| Compound | Symmetry | Theory | Result |
|---|---|---|---|
| Li₂TaNbO₆ | C2 | r2SCAN meta-GGA | unit cell volume 239.2 Å³; number of formula units Z 2 |
| Pb2AsNbO6 | Pmm2 | MACE-MPA-0 (machine-learned potential) | unit cell volume (10 atoms) 155.5 Å³ |
| La3Cu3BiSb3 | R3m | r2SCAN meta-GGA | unit cell volume (hexagonal axes) 795.3 Å³; number of atoms in the cell 30 |
| SrCoRuGe₂ | I-4m2 | r2SCAN meta-GGA | unit cell volume (10 atoms) 184.1 Å³; volume per atom 18.41 Å³ |
| Pd₄Se | P-42₁c | r2SCAN meta-GGA | unit cell volume (Z = 2) 158.2 Å³ |
| Ba₂Cu₃As₄ | Ibam | r2SCAN meta-GGA | unit cell volume (36 atoms) 799.6 Å³ |
| YScO₃ | P6₃/mmc | PET-MAD-S 1.6 (machine-learned potential) | unit cell volume (10 atoms) 135.0 Å³ |
| Sr₂Zn₂In₂Cd₃Ga | C2 | r2SCAN meta-GGA | unit cell volume 488.9 Å³; number of atoms in the cell 20; volume per atom 24.44 Å³ |
| wolframite-type NiMoO₄ | - | r2SCAN+U | unit cell volume 127.4 Å³; number of atoms in the cell 12 |
| PtHg₂ | P4/mmm | HSE06+D3 | unit cell volume 63.84 Å³; number of formula units Z 1 |
| La2NiZn | Fm-3m | PET-OMat-S (machine-learned potential) | unit cell volume (16 atoms) 391.1 Å³ |
| Sn2GeSe3 | Cm | HSE06 hybrid DFT | unit cell volume 317.5 Å³; number of formula units Z 2 |
| Zr₃PdAl₃Ge₂ | P-62m | r2SCAN meta-GGA | unit cell volume 157.1 Å³; number of atoms in the cell 9 |
| HfIr₂Ga | Fmmm | DFT (PBEsol) | unit cell volume 246.0 Å³; number of atoms in the cell 16; volume per atom 15.38 Å³ |
| SiCO₄ | Cmmm | MACE-MPA-0+D3(BJ) (machine-learned potential) | unit cell volume 99.88 Å³; number of formula units Z 2; volume per atom 8.324 Å³ |
| Mg2BeCl6 | C2/c | r2SCAN+rVV10 | unit cell volume 878.4 Å³; number of formula units Z 4 |